DFT results

[r2SCAN] LaPd6Au6 (Immm): mean Bader charge (La) = 1.83 e, mean Bader charge (Pd) = -0.07 e, mean Bader charge (Au) = -0.23 e
[r2SCAN] Hf2Cu3Ag (P4mm): mean Bader charge (Hf) = 1.41 e, mean Bader charge (Cu) = -0.68 e, mean Bader charge (Ag) = -0.79 e
[r2SCAN] YNi2Sn (Pmma): mean Bader charge (Y) = 1.63 e, mean Bader charge (Ni) = -0.55 e, mean Bader charge (Sn) = -0.54 e
[r2SCAN] LuNi2Al3 (P6/mmm): mean Bader charge (Lu) = 1.63 e, mean Bader charge (Ni) = -2.66 e, mean Bader charge (Al) = 1.23 e
[r2SCAN] Y4AlSn3 (Pmm2): mean Bader charge (Y) = 1.53 e, mean Bader charge (Al) = -0.90 e, mean Bader charge (Sn) = -1.73 e
[r2SCAN] Ga3PSe3 (Pmn21): mean Bader charge (Ga) = 1.02 e, mean Bader charge (P) = -0.90 e, mean Bader charge (Se) = -0.72 e
[r2SCAN] Sr2Ag5Zn12 (R-3m): mean Bader charge (Sr) = 1.35 e, mean Bader charge (Ag) = -0.36 e, mean Bader charge (Zn) = -0.07 e
[r2SCAN+U] Rb2PuCl6 (Cmc21): mean Bader charge (Rb) = 0.90 e, mean Bader charge (Pu) = 2.27 e, mean Bader charge (Cl) = -0.68 e